DFT results

PBEsol run on YAsO3 (space group R3m, No. 160) finished: volume of the unit cell (hexagonal axes) = 257.1 Å³, number of atoms in the cell = 15
PBEsol run on Hg2MgSeTe2 (space group P3m1) finished: volume of the unit cell = 191.7 Å³, number of atoms in the cell = 6, volume per atom = 31.94 Å³